First-principles data

Be2GeO4 in P21/c, monoclinic by HSE06 hybrid DFT -> calculated Eg^dir 6.62 eV
AcCuTe2 in P21/c, monoclinic, (111) surface plane by r²SCAN+rVV10 -> surface formation energy 0.51 J m-2
YAl3N4 in Cm, monoclinic by r2SCAN meta-GGA (remark: signs depend on the cell's orientation) -> EO coefficient r62 0.35 pm/V, EO coefficient r21 0.31 pm/V, EO coefficient r13 -0.25 pm/V, EO coefficient r51 -0.11 pm/V
Eu2AgTe4 in P-4m2, tetragonal by r²SCAN+rVV10 -> maximum ρλ over the transport axes 151 ×10⁻¹⁶ Ω m², transport spin polarisation -51 %
FeCoRhGa in F-43m by r2SCAN meta-GGA -> unscreened intraband plasma energy 5.43 eV, energy of the lowest-lying plasmon 1.12 eV, transparency window width above the plasmon energy 0.00 eV, solar absorptance αs (opaque) 43 %, daylight transmittance of a 10 nm film 15 %, avg. Im ε_inter for λ from 800 to 2500 nm 8.1
LaScPt2 in Amm2 by r2SCAN meta-GGA -> softest optical mode frequency at q = 0 (negative if unstable) 55.48 cm⁻¹
MgZnSeTe in R3m, rhombohedral by PBEsol+D3(BJ) -> ΔHf -0.72 eV/atom
InHfF6 in Fm-3m, cubic by HSE06 hybrid DFT -> maximum magnitude of the atomic-sphere moment μ(In) 0.26 Bohr magnetons